Simulation summary

crystal & space group & functional & result \\
\hline
Au1 Cu1 & Pm-3m & r²SCAN & unit cell volume (Z = 1) 29.04 Å³ \\
La2 Nb3 Ru6 Ta1 & I4mm & r²SCAN & unit cell volume (24 atoms) 433.9 Å³ \\
Ga3 P2 Sb1 & I-4m2 & PBE & unit cell volume 287.1 Å³; number of atoms in the cell 12 \\
CaTc2P2 & I4/mmm & PBEsol & unit cell volume 161.2 Å³; number of formula units Z 2 \\